Computed values

Q: What does DFT-r2SCAN give for CrRh7 (Fm-3m)?
A: The Re(ε) at 633 nm is -33 and the imaginary part of the dielectric function at 633 nm is 30.

Q: What does DFT-HSE06 give for C15 HfFe2?
A: The calculated band gap is 0.00 eV.

Task: estimate the r²SCAN+rVV10 result for Cs3SrSn2Br9 (P-3m1).
Answer: ΔEf -1.64 eV/atom

Task: estimate the DFT-r2SCAN result for ScMgAl4 (F-43m).
Answer: scandium electric field gradient (Vzz) 0.00 ×10²¹ V/m², magnesium electric field gradient (Vzz) 0.00 ×10²¹ V/m², aluminum electric field gradient (Vzz) -0.09 ×10²¹ V/m², η of the EFG at Al 0.00, magnitude of the Al quadrupole coupling constant 0.334 MHz and highest nuclear quadrupole resonance frequency of aluminum 0.100 MHz

Task: estimate the DFT-r2SCAN result for FrZnF4 (I4/mcm).
Answer: hull distance 0.0 meV atom⁻¹, theoretical density 5.93 g/cm^3 and formation energy with SOC -2.331 eV/atom

Q: What does DFT-r2SCAN give for Sr2Ca7Mg2 (C2/m)?
A: The average volume per atom is 41.5 A^3/atom.

Task: estimate the DFT-r2SCAN result for ordered LaCu2Ga0.5Al0.5 (P-3m1).
Answer: L* 81, CIE a* -1, CIE 1976 b* coordinate 11 and CIELAB chroma C* 11

Task: estimate the MACE-MPA-0 (machine-learned potential) result for Na2TlInBr4 (P2/m) (-1.5% [100] uniaxial strain).
Answer: strain energy per atom 0.323 meV atom⁻¹ and applied uniaxial stress (σ > 0 for tension) -0.205 GPa

Q: What does DFT-PBEsol give for Mg2GeO4 (magnesium orthogermanate) (I-42d) (-1.5% biaxial strain parallel to (001))?
A: The strain energy per atom is 2.008 meV atom⁻¹ and the average in-plane stress (σxx + σyy)/2 (tensile > 0) is -1.704 GPa.

Task: estimate the DFT-r2SCAN result for Li3BrCl2 (Fdd2).
Answer: hull distance 8 meV atom⁻¹, cohesive energy Ec 3.40 eV/atom and theoretical density 2.17 g/cm^3

Task: estimate the r²SCAN+rVV10 result for KHg2I (Cmcm).
Answer: ΔEf -0.76 eV/atom

Task: estimate the r²SCAN+rVV10 result for BaMg2Bi2(0001) on top of SrCl2(111).
Answer: work of separation W_sep 0.67 J/m^2, minimum distance across the interface d_min 2.45 Å and interfacial dipole 0.36 eV

Task: estimate the Boltzmann equation in r²SCAN result for KSi3As3 (Pbam).
Answer: fraction of the phonon thermal conductivity carried by interband tunneling at room temperature (r2SCAN BTE) 4.85 %, r2SCAN Boltzmann-transport lattice thermal conductivity anisotropy (highest/lowest direction) at room temperature 11.16, lowest principal lattice thermal conductivity at room temperature from the phonon Boltzmann equation with r2SCAN force constants 0.54 W/(m·K), average phonon linewidth-to-frequency ratio at room temperature from the Boltzmann transport equation with r2SCAN 1.58 %, Tr(κL)/3 at room temperature from DFT (r2SCAN) and the Boltzmann transport equation 2.61 W/(m·K) and r²SCAN κl,avg at room temperature and grain size d = 50 nm 1.8 W/(m·K)

Q: What does DFT-r2SCAN give for LaPtAs (P63/mmc)?
A: The average volume per atom is 22.6 A^3/atom.

Task: estimate the DFT-r2SCAN result for AgCu2GeSe4 (I-42m).
Answer: imaginary part of the interband dielectric function at 3 eV 4.6 and imaginary part of the interband dielectric function at 5 eV 7.0

Task: estimate the rev-vdW-DF2 result for Sb2AsS2 (C2/m).
Answer: calculated band gap 0.00 eV